Computed values

strontium aluminate (P6322, no. 182) / rigid-ion Morse (force field) / cell volume V (Z = 2) 196.6 Å³
Ag3Sn (Fm-3m, no. 225) / r²SCAN-L / cell volume V (Z = 4) 311.7 Å³
Cu4SnSiS6 (Cm, no. 8) / SevenNet-0+D3(BJ) (machine-learned potential) / cell volume V 438.5 Å³ / number of formula units Z 2
GaAl4As4Sb (Imm2, no. 44) / DFT-PBEsol / cell volume V 480.7 Å³ / number of formula units Z 2